Compound & Symmetry & System & Theory & Remark & Result \\
\hline
Zn3MoN4 & Pmn21 & electrons & HSE06 + SOC & - & maximum power factor per unit relaxation time (PF/τ) at 300 K 20 ×10¹⁰ W/(m K² s); maximum power factor per unit relaxation time (PF/τ) at 600 K 34 ×10¹⁰ W/(m K² s); maximum power factor per unit relaxation time (PF/τ) at 900 K 39 ×10¹⁰ W/(m K² s) \\
Cu$_2$ZnSiTe$_2$Se$_2$ & No. 5 & electrons & HSE06 + SOC & - & maximum power factor per unit relaxation time (PF/τ) at 300 K 5.2 ×10¹⁰ W/(m K² s); maximum power factor per unit relaxation time (PF/τ) at 600 K 16 ×10¹⁰ W/(m K² s); maximum power factor per unit relaxation time (PF/τ) at 900 K 30 ×10¹⁰ W/(m K² s) \\
CaSeO$_3$ & No. 14 & holes & r²SCAN + SOC & - & maximum power factor per unit relaxation time (PF/τ) at 300 K 18 ×10¹⁰ W/(m K² s); maximum power factor per unit relaxation time (PF/τ) at 600 K 26 ×10¹⁰ W/(m K² s); maximum power factor per unit relaxation time (PF/τ) at 900 K 27 ×10¹⁰ W/(m K² s) \\
CuIn$_2$AsTe$_2$ & No. 119 & electrons & HSE06 + SOC & - & maximum power factor per unit relaxation time (PF/τ) at 600 K 7.0 ×10¹⁰ W/(m K² s); maximum power factor per unit relaxation time (PF/τ) at 900 K 21 ×10¹⁰ W/(m K² s) \\
Ag$_5$PS$_4$Cl$_2$ & No. 38 & electrons & r²SCAN + SOC & - & maximum power factor per unit relaxation time (PF/τ) at 300 K 2.1 ×10¹⁰ W/(m K² s); maximum power factor per unit relaxation time (PF/τ) at 600 K 5.7 ×10¹⁰ W/(m K² s); maximum power factor per unit relaxation time (PF/τ) at 900 K 9.9 ×10¹⁰ W/(m K² s) \\
Ag$_2$CdSiTe$_2$Se$_2$ & No. 42 & holes & r²SCAN + SOC & The undoped crystal's own electrons and holes change the coefficient by 10 μV/K or more up to 10¹⁸ per cm³ at 600 K and up to 10¹⁹ at 900 K, and the second set's often at heavier doping and lower temperature too. Those values, of which some even have their sign reversed, hang on the gap, and on giving electrons and holes the same relaxation time. r2SCAN usually makes a gap too narrow. HSE06 gives these bands a gap of 0.91 eV & maximum power factor per unit relaxation time (PF/τ) at 300 K 15 ×10¹⁰ W/(m K² s); maximum power factor per unit relaxation time (PF/τ) at 600 K 35 ×10¹⁰ W/(m K² s); maximum power factor per unit relaxation time (PF/τ) at 900 K 48 ×10¹⁰ W/(m K² s) \\
K2Au2P2Se6 & C2/m & electrons & r²SCAN + SOC & - & maximum power factor per unit relaxation time (PF/τ) at 300 K 6.1 ×10¹⁰ W/(m K² s); maximum power factor per unit relaxation time (PF/τ) at 600 K 20 ×10¹⁰ W/(m K² s); maximum power factor per unit relaxation time (PF/τ) at 900 K 34 ×10¹⁰ W/(m K² s) \\
LaYO$_2$Se & No. 11 & holes & r²SCAN + SOC & - & maximum power factor per unit relaxation time (PF/τ) at 300 K 8.1 ×10¹⁰ W/(m K² s); maximum power factor per unit relaxation time (PF/τ) at 600 K 20 ×10¹⁰ W/(m K² s); maximum power factor per unit relaxation time (PF/τ) at 900 K 31 ×10¹⁰ W/(m K² s) \\